Simulation summary

Calculations on CaAs2O6 in P-31m with PBEsol yield a lowest zone-centre optic mode frequency (negative when imaginary) of 188.7 1/cm, a lattice thermal conductivity (κ_xx + κ_yy + κ_zz)/3 at 300 K of 15.09 W m⁻¹ K⁻¹, a basal-plane (⊥ c) lattice thermal conductivity at T = 300 K of 19.35 W m⁻¹ K⁻¹, a phonon thermal conductivity along the c-axis at 300 K of 6.574 W m⁻¹ K⁻¹ and an orientation-averaged phonon thermal conductivity at 300 K for isotopically pure material of 15.22 W m⁻¹ K⁻¹.

With HSE06, we obtain for NbFe2In in Fm-3m (under biaxial strain of -1% in the (110) plane) a lowest zone-centre optic mode frequency (negative when imaginary) of 192.1 1/cm.

With PBEsol, we obtain for CaAlSb in I4/mmm a lowest zone-centre optic mode frequency (negative when imaginary) of 77.23 1/cm.

With PBEsol, we obtain for ZrTa2Al4 in I4/mmm a lowest zone-centre optic mode frequency (negative when imaginary) of 105.3 1/cm, a phonon contribution to the basal-plane electrical resistivity at 300 K of 43.98 μΩ·cm, a λ_ep of 0.176 and an electron mean free path λ (300 K) of 12.08 nm.